Q: What does band alignment in G0W0 (on r²SCAN's bands) give for the (001) surface of Sr3Al2O6 [P21/c] (remark: the crystal distorts in a learned potential)?
A: The IP (G0W0, most stable surface) is 5.54 eV and the EA (G0W0, most stable surface) is 0.12 eV.